| formula | space group | functional | result |
|---|---|---|---|
| CsNaTe | P4/nmm | PBE+D3(BJ) | unit cell volume 234.3 Å³; number of formula units Z 2 |
| NiPtSb | P2₁/m | r2SCAN meta-GGA | unit cell volume 95.34 Å³; number of atoms in the cell 6 |
| Sc₃InS₆ | C2/c | r2SCAN meta-GGA | unit cell volume (40 atoms) 876.4 Å³ |
| Ti2ON | R-3m | r2SCAN meta-GGA | unit cell volume (hexagonal axes, Z = 3) 116.2 Å³ |